Formula & Symmetry & System & Theory & Remark & Result \\
\hline
LaRh(010) (Cmcm) on SrRuO3(101) (Pnma), lattice match 2 & - & - & r2SCAN+rVV10 & - & ideal work of separation 4.36 J/m²; shortest distance across the interface 2.43 Å; contact potential difference Φ(LaRh) − Φ(SrRuO3) -2.04 eV \\
intermetallic Ca4Ag2AuIn & R-3m, no. 166 & - & r²SCAN & - & K0 44 GPa \\
non-crystalline Si0.6B0.21Al0.19O1.8 & - & - & r²SCAN & a learned potential made the glass & ε(0) 4.36 \\
Cs3Tl2Br7 (cesium thallium bromide) & I4/mmm, no. 139 & - & HSE06 & - & calculated E_gap 0.00 eV \\
Y2ScInS6 (yttrium scandium indium sulfide) & R3, no. 146 & V_In & HSE06 & - & (3-/-) CTL above the VBM 1.36 eV; (3-/-) CTL below the CBM 1.29 eV \\
CsHgVBr6 (cesium mercury vanadium bromide) & C2, no. 5 & - & r2SCAN+U+rVV10 & - & E_hull 75 meV per atom; density 4.30 g/cm³; DFT+SOC formation energy -1.062 eV/atom \\
Ba5Ta4O15 & P-3m1 & holes & r2SCAN + SOC & - & thermoelectric power at room temperature and a carrier density of 1e+18 cm⁻³ 648 μV K⁻¹; thermoelectric power at room temperature and a carrier density of 1e+19 cm⁻³ 451 μV K⁻¹; thermoelectric power at room temperature and a carrier density of 1e+20 cm⁻³ 267 μV K⁻¹; thermoelectric power at room temperature and a carrier density of 1e+21 cm⁻³ 126 μV K⁻¹ \\
BiGeS5Sr2 & Cmc21, no. 36 & - & r2SCAN+rVV10 & - & n(S 3p) per atom summed over filled states 4.9; band center ε_3p − EF of occupied S states -3.86 eV \\